According to derived from a search for surface states (r2SCAN), zinc-blende AlP has a fraction of the bulk semilocal band gap retained at the surface of 79 %.